DFT results

Calculations on olivine-type calcium thiosilicate with r2SCAN meta-GGA yield an elastic modulus c44 of 25.6 GPa, an elastic modulus c55 of 24.3 GPa and an elastic modulus c66 of 18.5 GPa. With r2SCAN meta-GGA, we obtain for Hf3Pd4 in #148 an elastic modulus c15 of 10.0 GPa. Calculations on zirconium tetraiodide (ZrI4) in #15 with r2SCAN+rVV10 yield an elastic modulus c11 of 18.5 GPa, an elastic modulus c12 of 6.8 GPa, an elastic modulus c13 of 10.4 GPa, an elastic modulus c22 of 18.1 GPa, an elastic modulus c23 of 9.7 GPa and an elastic modulus c33 of 18.8 GPa. With r2SCAN meta-GGA, we obtain for BaLaZnNbO6 in #1 an elastic modulus c44 of 52.3 GPa, an elastic modulus c55 of 54.5 GPa, an elastic modulus c66 of 68.8 GPa, an elastic modulus c14 of -12.7 GPa, an elastic modulus c15 of 5.0 GPa and an elastic modulus c16 of 8.4 GPa. With r2SCAN+rVV10, we obtain for Ba3Sn2P4 in P21/c an elastic modulus c11 of 74.9 GPa, an elastic modulus c12 of 21.8 GPa, an elastic modulus c13 of 31.4 GPa, an elastic modulus c22 of 76.6 GPa, an elastic modulus c23 of 32.2 GPa and an elastic modulus c33 of 64.8 GPa. Calculations on CuNiF6 in #148 with r2SCAN+U yield an elastic modulus c15 of -1.4 GPa. Calculations on Ti3Zn2Al in #123 with r2SCAN meta-GGA yield an elastic modulus c11 of 209 GPa, an elastic modulus c12 of 47.0 GPa, an elastic modulus c13 of 89.5 GPa, an elastic modulus c33 of 173 GPa, an elastic modulus c44 of 112 GPa and an elastic modulus c66 of 48.1 GPa. With r2SCAN meta-GGA, we obtain for TbNiBC in P4/nmm an elastic modulus c11 of 298 GPa, an elastic modulus c12 of 108 GPa, an elastic modulus c13 of 108 GPa, an elastic modulus c33 of 290 GPa, an elastic modulus c44 of 76.7 GPa and an elastic modulus c66 of 138 GPa. Calculations on Mn3CrO8 in #186 with r2SCAN+U and HSE06 yield an elastic modulus c11 of 304 GPa, an elastic modulus c12 of 104 GPa, an elastic modulus c13 of 93.3 GPa, an elastic modulus c33 of 228 GPa and an elastic modulus c44 of 60.1 GPa. Calculations on VFeRuPt in #47 with r2SCAN meta-GGA yield an elastic modulus c44 of 162 GPa, an elastic modulus c55 of 162 GPa and an elastic modulus c66 of 139 GPa. Calculations on C22H24O6S2 in #2 with r2SCAN+rVV10 yield an elastic modulus c11 of 20.4 GPa, an elastic modulus c12 of 10.6 GPa, an elastic modulus c13 of 8.1 GPa, an elastic modulus c22 of 21.6 GPa, an elastic modulus c23 of 12.3 GPa and an elastic modulus c33 of 24.2 GPa. Calculations on LaAsS3 in #33 with r2SCAN meta-GGA yield an elastic modulus c44 of 15.7 GPa, an elastic modulus c55 of 21.5 GPa and an elastic modulus c66 of 32.4 GPa. Calculations on La4As2PS in #10 with r2SCAN+rVV10 yield an elastic modulus c11 of 135 GPa, an elastic modulus c12 of 41.1 GPa, an elastic modulus c13 of 55.3 GPa, an elastic modulus c22 of 136 GPa, an elastic modulus c23 of 55.9 GPa and an elastic modulus c33 of 120 GPa. With r2SCAN meta-GGA, we obtain for Y2Mg3Ni2 in #65 an elastic modulus c44 of 32.4 GPa, an elastic modulus c55 of 41.8 GPa and an elastic modulus c66 of 45.2 GPa. Calculations on Ba2Ni(BO3)2 in #12 with r2SCAN+U yield an elastic modulus c11 of 210 GPa, an elastic modulus c12 of 120 GPa, an elastic modulus c13 of 33.9 GPa, an elastic modulus c22 of 253 GPa, an elastic modulus c23 of 65.8 GPa and an elastic modulus c33 of 107 GPa. Calculations on FeNi2 in I4/mmm with r2SCAN meta-GGA yield an elastic modulus c11 of 361 GPa, an elastic modulus c12 of 84.6 GPa, an elastic modulus c13 of 162 GPa, an elastic modulus c33 of 297 GPa, an elastic modulus c44 of 127 GPa and an elastic modulus c66 of 41.1 GPa. Calculations on C10H14Cd2Cl4CuN4O8 in #2 with r2SCAN+rVV10 yield an elastic modulus c44 of 11.7 GPa, an elastic modulus c55 of 14.0 GPa, an elastic modulus c66 of 15.0 GPa, an elastic modulus c14 of 4.2 GPa, an elastic modulus c15 of 9.3 GPa and an elastic modulus c16 of -1.5 GPa. With r2SCAN+U, we obtain for Ba3CuFe2O9 in #164 an elastic modulus c11 of 254 GPa, an elastic modulus c12 of 93.8 GPa, an elastic modulus c13 of 73.9 GPa, an elastic modulus c33 of 270 GPa, an elastic modulus c44 of 56.2 GPa and an elastic modulus c14 of 26.3 GPa. Calculations on LiP5 in #33 with r2SCAN meta-GGA yield an elastic modulus c44 of 17.0 GPa, an elastic modulus c55 of 37.5 GPa and an elastic modulus c66 of 14.5 GPa. Calculations on Ag5AuF4 in Cm with r2SCAN meta-GGA yield an elastic modulus c46 of 0.7 GPa. Calculations on MgVF6 in #2 with r2SCAN+U yield an elastic modulus c45 of -1.1 GPa, an elastic modulus c46 of 2.7 GPa and an elastic modulus c56 of -22.2 GPa. Calculations on Sr6IrAu in #12 with r2SCAN+rVV10 yield an elastic modulus c11 of 41.0 GPa, an elastic modulus c12 of 8.3 GPa, an elastic modulus c13 of 14.9 GPa, an elastic modulus c22 of 25.0 GPa, an elastic modulus c23 of 9.1 GPa and an elastic modulus c33 of 35.6 GPa. With r2SCAN meta-GGA, we obtain for Tm2Ni2In in #65 an elastic modulus c11 of 122 GPa, an elastic modulus c12 of 74.9 GPa, an elastic modulus c13 of 78.1 GPa, an elastic modulus c22 of 152 GPa, an elastic modulus c23 of 54.5 GPa and an elastic modulus c33 of 122 GPa. With r2SCAN meta-GGA, we obtain for RbCu3S2 in #12 an elastic modulus c44 of 21.1 GPa, an elastic modulus c55 of 21.0 GPa, an elastic modulus c66 of 15.3 GPa, an elastic modulus c15 of -6.0 GPa, an elastic modulus c25 of 4.8 GPa and an elastic modulus c35 of 5.2 GPa.